Q: What does r²SCAN give for LaY6Pd3 (Cmc21)?
A: The ρ × λ (worst axis) is 85.4 ×10⁻¹⁶ Ω m².

Task: estimate the r2SCAN+U+rVV10 result for CsCrH2F6 (C2/c).
Answer: mean atomic volume 13.7 Å3/atom

Task: estimate the r2SCAN+rVV10 result for K2AgBi (Cmcm).
Answer: energy above the ground-state hull 0.0 meV/atom, atomization energy per atom 2.29 eV per atom, ρ 4.72 g cm⁻³ and formation energy E_f calculated with spin–orbit coupling (SOC) -0.386 eV per atom

Q: What does HSE06 give for CaNiP2O7 (P-1)?
A: The largest magnitude of the magnetisation integrated over one Ni-centred atomic sphere is 1.75 μB.

Task: estimate the r²SCAN result for Ca2LaGa6 (P6/mmm).
Answer: single-crystal elastic constant C11 152 GPa, single-crystal elastic constant C12 36.6 GPa, single-crystal elastic constant C13 19.6 GPa, single-crystal elastic constant C33 95.2 GPa and single-crystal elastic constant C44 35.9 GPa

Task: estimate the r²SCAN result for CaAg4O3 (P-1).
Answer: ΔEf -0.90 eV per atom

Q: What does r2SCAN with HSE06 band edges give for Cr on Sn's site in CaSnO3 (R-3) (in the growth that favours it most)?
A: The E_f(q = +2, EF = E_VBM) is -2.22 eV and the E_f(q = -1, EF = E_VBM) is 3.80 eV.

Task: estimate the r²SCAN result for an YSc2O4(0 2 3) slab (Cmcm).
Answer: work function φ 3.53 eV

Measurements on Cr2O3 (R-3c) find a band gap of 3.5 eV (eskolaite).
Task: estimate the r²SCAN result for Cr2O3 (R-3c).
Answer: calculated energy band gap 2.58 eV

Task: estimate the r2SCAN with HSE06 band edges result for a Cu(Y) center in Y3CuSiS7 (P63).
Answer: double acceptor level (2−/−) above Ev 1.37 eV and double acceptor level (2−/−) below Ec 1.38 eV

Q: What does optB88-vdW give for Ta2PtPd (Cmmm) (+1.5% biaxial strain in (001), no Poisson relaxation)?
A: The DOS within ~0.2 eV of EF is 0.695 states/eV per atom, the average Fermi velocity is 5.108 10⁵ m/s and the average in-plane stress (σxx + σyy)/2 (tensile > 0) is 7.685 GPa.

Task: estimate the PBEsol result for Ga3Al2AsSb4 (R3m).
Answer: mean atomic volume 27.6 Å3/atom

Task: estimate the r2SCAN and r2SCAN+rVV10 result for Ba2GeTe2Se2 (P21/m).
Answer: largest ωLO among the polar modes 281 cm-1

Q: What does PBEsol give for TiCu2Zn (F-43m)?
A: The mean atomic volume is 12.9 Å3/atom.

Task: estimate the r²SCAN result for Cu3InS4 (I-42m).
Answer: Cu 3d partial density of states at the Fermi level per eV per Cu atom 0.82, In 5s partial density of states at the Fermi level per eV per In atom 0.016, In 5p partial density of states at the Fermi level per eV per In atom 0.069 and S 3p partial density of states at the Fermi level per eV per S atom 0.76

Q: What does r²SCAN give for CaY2Zn3 (P4/mmm)?
A: The unscreened Drude ħω_p is 4.03 eV, the smallest eigenvalue of the unscreened plasma frequency tensor is 3.40 eV, the energy of the lowest plasmon mode is 12.43 eV, the quasi-static Q_LSPR (−ε1/ε2) at 633 nm is 0.22, the opaque-surface solar absorptance α_sol is 44 % and the T_lum (film thickness 10 nm) is 34 %.

Task: estimate the r²SCAN result for YFeSi (Pnma).
Answer: largest on-site spin moment (sphere-integrated) 2.63 μB and energy of the lowest competing magnetic order relative to the lowest altermagnetic order -30 meV per magnetic atom

Task: estimate the r2SCAN shifted to the HSE06 gap result for YAg3Se3 (P-31m).
Answer: calculated E_onset − Eg 0.09 eV, direct absorption onset at α = 10 μm⁻¹ 2.65 eV, absorption coefficient at 589 nm from direct transitions 6.4 per μm and η_max of an ideal 0.5 μm thick solar cell (direct transitions only) 28.0 %

Task: estimate the r2SCAN+rVV10 result for AlGeBi (I41md).
Answer: ΔEf 0.10 eV per atom

Task: estimate the PBEsol result for CdHg3Zn4S8 (P3m1).
Answer: electron band mass 0.07 m_0

Q: What does r²SCAN give for MoCoRu2 (P4/mmm) (remark: The state that began with all its spins parallel has moments of quite other sizes, and lies 10 meV per spin above this order in r2SCAN, which is far less than in the model. So its spins don't follow the model, and none of these values can be relied on)?
A: The TN is 155 K, the MFA critical temperature Tc is 216 K and the magnon band width is 372 meV.

Task: estimate the r²SCAN result for LaRh2Bi (Pnma).
Answer: calculated SOC-corrected band gap 0.00 eV

Task: estimate the r2SCAN+SOC result for TaIr4Al5 (P4/mmm) (remark: doubtful: it includes the strain energy of another functional's geometry).
Answer: ΔEf -0.87 eV per atom

Q: What does r²SCAN give for KPd(SO4)2 (C2/m)?
A: The conduction-band density-of-states effective mass is 4.6 m_0, the conduction band effective density of states Nc at 300 K is 2.5e+20 per cm³, the energy offset of the next same-spin conduction band is 0.47 eV, the hole mass is 8.2 m_0, the hole DOS mass mdh is 8.3 m_0 and the valence-band effective DOS at 300 K is 6e+20 per cm³.